First-principles data

When HgSe in P4_2/mnm is calculated with mBEEF, the unit cell volume (8 atoms) is 249.1 Å³ and the volume per atom is 31.14 Å³. When Co2RuTa4Se12 in C2/m is calculated with r2SCAN+rVV10, the volume of the unit cell is 804.5 Å³ and the number of atoms in the cell is 38. When YGa3Al2N6 in P3m1 is calculated with PET-OMAD-S (machine-learned potential), the unit-cell volume is 144.6 Å³ and the number of formula units Z is 1. We ran r2SCAN+rVV10 on Au3SeF in P-1 and found that its unit cell volume is 1476 Å³ and its number of formula units Z is 16.